First-principles data

When Na2Ca2Rh3H12 in Fmmm is calculated with r2SCAN, the cell volume V is 730.4 Å³ and the number of formula units Z is 4.
We ran r2SCAN on zinc fluorotitanate (ZnTiF₆) in R3̄ and found that its cell volume V (hexagonal axes) is 310.1 Å³ and its number of atoms in the cell is 24.
We ran r2SCAN on Ta4V8H5 in P-6m2 and found that its cell volume V is 193.8 Å³ and its number of atoms in the cell is 17.
When B2 Re1 V1 in P2₁/c is calculated with PBE, the cell volume V (Z = 4) is 153.1 Å³.
When KRbCo4Se4 in Cmmm is calculated with MACE-MPA-0 (machine-learned potential), the cell volume V (20 atoms) is 419.2 Å³.
When C4 Ge1 Si3 Sn2 in R3m is calculated with MS-PBEl, the cell volume V (hexagonal axes) is 438.4 Å³ and the number of formula units Z is 3.
When ordered KBaNbTe₀.₁₂₅S₃.₈₇₅ in Pm is calculated with HSEsol, the cell volume V is 1588 Å³ and the number of atoms in the cell is 56.
When Cs2 Te3 Ti1 in Cmcm is calculated with r²SCAN+rVV10, the cell volume V is 1002 Å³ and the number of formula units Z is 4.